When Ni2MnTe3 in P63/mmc is calculated with DFT (r2SCAN), the shear modulus μ is 29 GPa and the Young's modulus of elasticity is 76 GPa.

We ran DFT (r2SCAN) on Fe3Ru in P-6m2 (no spin) and found that its shear modulus μ is 188 GPa and its Young's modulus of elasticity is 471 GPa.

When BeMgSi2As4 in I-4, #82 is calculated with DFT (r2SCAN), the shear modulus μ is 43.6 GPa, the Young's modulus of elasticity is 109 GPa, the transverse contraction ratio is 0.25, the mass density is 3.82 g/cc, the modulus of hydrostatic compression is 73.4 GPa and the A_U is 0.43.

We ran r2SCAN+rVV10 on C12H14FeN4O6 in P-1, #2 and found that its shear modulus μ is 8.6 GPa, its Young's modulus of elasticity is 22.3 GPa, its transverse contraction ratio is 0.29, its mass density is 1.79 g/cc, its modulus of hydrostatic compression is 13.9 GPa and its A_U is 7.2.

We ran DFT (r2SCAN) on Ga2PdCaGe in I4mm, #107 and found that its shear modulus μ is 33.9 GPa, its Young's modulus of elasticity is 89.2 GPa, its transverse contraction ratio is 0.32, its mass density is 6.24 g/cc, its modulus of hydrostatic compression is 78.1 GPa and its A_U is 0.27.

When NbHf4N5 in I4/m, #87 is calculated with DFT (r2SCAN), the shear modulus μ is 161 GPa and the Young's modulus of elasticity is 406 GPa.

We ran DFT (r2SCAN) on Ba3RhAu in P21/m and found that its shear modulus μ is 8.0 GPa, its Young's modulus of elasticity is 20.9 GPa, its transverse contraction ratio is 0.31, its mass density is 6.43 g/cc, its modulus of hydrostatic compression is 16.4 GPa and its A_U is 2.3.

When CaIn2S4 (spinel, Fd-3m) is measured, the density is 4.1 g/cm³. When CaIn2S4 in Imma is calculated with DFT (r2SCAN), the shear modulus μ is 23.2 GPa, the Young's modulus of elasticity is 62.5 GPa, the transverse contraction ratio is 0.35, the mass density is 3.90 g/cc, the modulus of hydrostatic compression is 67.4 GPa and the A_U is 0.82.

When Nb4Ta5Ti in C2/m, #12 is calculated with DFT (r2SCAN), the shear modulus μ is 47.4 GPa, the Young's modulus of elasticity is 131 GPa, the transverse contraction ratio is 0.38, the mass density is 12.3 g/cc, the modulus of hydrostatic compression is 182 GPa and the A_U is 0.04.

When Sc3Y4S8 in C2/m, #12 is calculated with DFT (r2SCAN), the shear modulus μ is 56 GPa and the Young's modulus of elasticity is 138 GPa.

When HfGeTe4 in Cmc2_1, #36 is calculated with r2SCAN+D4, the shear modulus μ is 19 GPa and the Young's modulus of elasticity is 46 GPa.

We ran r2SCAN+rVV10 on InPSeS3 in P1 and found that its shear modulus μ is 13.8 GPa, its Young's modulus of elasticity is 35.1 GPa, its transverse contraction ratio is 0.27, its mass density is 3.55 g/cc, its modulus of hydrostatic compression is 25.0 GPa and its A_U is 2.2.

We ran DFT (r2SCAN) on FeMn4Hf5 in P4/mmm, #123 and found that its shear modulus μ is 59.1 GPa, its Young's modulus of elasticity is 147 GPa, its transverse contraction ratio is 0.24, its mass density is 11.5 g/cc, its modulus of hydrostatic compression is 91.2 GPa and its A_U is 0.42.

We ran DFT (r2SCAN) on PdY2As2 in P6_3mc, #186 and found that its shear modulus μ is 44.0 GPa, its Young's modulus of elasticity is 114 GPa, its transverse contraction ratio is 0.30, its mass density is 6.55 g/cc, its modulus of hydrostatic compression is 88.9 GPa and its A_U is 0.37.

When Co2EuSi2 in I4/mmm, #139 is calculated with DFT (r2SCAN), the shear modulus μ is 88.0 GPa, the Young's modulus of elasticity is 209 GPa, the transverse contraction ratio is 0.19, the mass density is 7.09 g/cc, the modulus of hydrostatic compression is 108 GPa and the A_U is 0.67.

We ran r2SCAN+rVV10 on Sc2MoO6 in P42/mnm and found that its shear modulus μ is 88 GPa and its Young's modulus of elasticity is 230 GPa.